First-principles data

orthorhombic Al6Fe6Hf (Immm, orthorhombic) / DFT-r2SCAN / plasma energy: 3.19 eV / vF,rms: 3.59 ×10⁵ m/s / ρλ: 19.5 ×10⁻¹⁶ Ω m² / minimum plasma energy ħω_p: 2.31 eV / ωp,max: 4.35 eV / resistivity scaling figure of merit ρλ for the best axis: 11.4 ×10⁻¹⁶ Ω m²
Mo6HgS8 Chevrel phase / DFT-r2SCAN / plasma energy: 1.70 eV / vF,rms: 1.99 ×10⁵ m/s / ρλ: 35.0 ×10⁻¹⁶ Ω m² / minimum plasma energy ħω_p: 1.68 eV / ωp,max: 1.74 eV / resistivity scaling figure of merit ρλ for the best axis: 34.9 ×10⁻¹⁶ Ω m²